Calculated properties

Ti2O(PO4)2 in P-1 | r²SCAN | unit cell volume 397.3 Å³ | number of formula units Z 2
zircon-type HfSiO4 | PET-OMat-S (machine-learned potential) | unit cell volume (Z = 4) 263.3 Å³